First-principles data

r2SCAN+rVV10 gives Sr2ZnAsN [P4/mmm] a compression modulus of 66 GPa.
DFT-r2SCAN gives LiEu2(CN2)Br3 [Fd-3m] a compression modulus of 42 GPa.
DFT-r2SCAN predicts that NbMo6Cr [Amm2] has a compression modulus of 243 GPa.
PBEsol+D3 gives Sr2CaSbBr3 [P4/mmm] a compression modulus of 32 GPa.